First-principles data

Formula; Space group; Method; Remark; Bulk modulus [GPa]
Sc5As4Te; P63/mmc; GGA-PBEsol; -; 88
MgMnTe2 (magnesium manganese telluride); R3m; r2SCAN+rVV10; -; 41
Sr4Sb2O; I4mm; SevenNet-0+D3(BJ) (machine-learned potential); doubtful; 45
NbPtIn; P-62m; MACE-MPA-0 (machine-learned potential); -; 151
KHoS2 (potassium holmium sulfide); R-3m; r2SCAN+rVV10; -; 51
SrCaAu2As2; Imm2; optPBE-vdW; -; 58
Ag2ZnTiSe4 (silver zinc titanium selenide); I-42m; r²SCAN; -; 57
SrMgO4; C2; GGA-PBEsol; -; 101